Calculated properties

formula  method  acoustic phonons' share of the holes' resistance, to the nearest 5% [%]  momentum relaxation time of holes [fs]  hole mobility from full matrix elements, along the best axis [cm²/(V s)]  size of the Seebeck coefficient with 10¹⁸ holes per cm³, by that model [μV/K]  holes' density-of-states mass on HSE06's bands [mₑ]  weighted hole mobility, the mobility times the density-of-states mass to the power 3/2 [cm²/(V s)]
B3 BeTe  PBEsol, with HSE06's band energies  35  160  780  370  0.60  360